PBE+D3 predicts that PbSiP2 (P3m1) has a conventional cell volume of 104.8 Å³, a number of atoms in the cell of 4 and a volume per atom of 26.19 Å³.
DFT (PBEsol) gives Sc2Ru6B (scandium ruthenium boride) (Fm-3m) a unit cell volume of 500.9 Å³ and a number of formula units Z of 4.